First-principles data

monoclinic CuGa5S8 in #5 was studied in r2SCAN, where its RI for light linearly polarised in the direction θ = 7° (from z), φ = 180° (from x) equals 2.471, its n (E ∥ b) equals 2.485 and its RI for light linearly polarised in the direction θ = 83° (from z), φ = 0° (from x) equals 2.486.
orthorhombic Ca3Ti2O7 in #36 was studied in r2SCAN, where its powder SHG coefficient equals 3.30 pm/V, its largest nonlinear optical coefficient d with fundamental and second harmonic polarised in the same direction equals 4.79 pm/V and its Miller's delta equals 0.056 pm/V.